Calculated properties

CdSTe (Te fraction 0.375)/Zn0.5Cd0.5S0.125Se0.125Te0.75, pseudomorphic on ZnTe(001) / HSE06 + SOC / conduction band offset (second layer relative to the first layer) 0.503 eV / valence band offset (first layer relative to the second layer) -0.337 eV / calculated E_g(first layer) 1.284 eV / calculated E_g(second layer) 1.451 eV
Y8GeSe4S3 in R-3m / r²SCAN / average Y Bader charge 1.72 e / average Ge Bader charge -2.24 e / average Se Bader charge -1.56 e / average S Bader charge -1.77 e
CaMgNiH4 in P2_13, holes / HSE06 + SOC / Seebeck coefficient S at T = 300 K and doping concentration 1e+18 cm⁻³ 728 μV K⁻¹ / Seebeck coefficient S at T = 300 K and doping concentration 1e+19 cm⁻³ 530 μV K⁻¹ / Seebeck coefficient S at T = 300 K and doping concentration 1e+20 cm⁻³ 332 μV K⁻¹ / Seebeck coefficient S at T = 300 K and doping concentration 1e+21 cm⁻³ 140 μV K⁻¹
cubic antiperovskite Ca3SiO, holes / HSE06 + SOC / Seebeck coefficient S at T = 900 K and doping concentration 1e+18 cm⁻³ 153 μV K⁻¹ / Seebeck coefficient S at T = 900 K and doping concentration 1e+19 cm⁻³ 321 μV K⁻¹ / Seebeck coefficient S at T = 900 K and doping concentration 1e+20 cm⁻³ 170 μV K⁻¹ / Seebeck coefficient S at T = 900 K and doping concentration 1e+21 cm⁻³ 65 μV K⁻¹